TiRhZn [P63/mmc] was studied in r²SCAN, where its unit cell volume (6 atoms) equals 86.16 Å³.
MgSb2O6 [P-31m] was studied in HSE, where its unit cell volume equals 105.2 Å³, its number of atoms in the cell equals 9 and its volume per atom equals 11.68 Å³.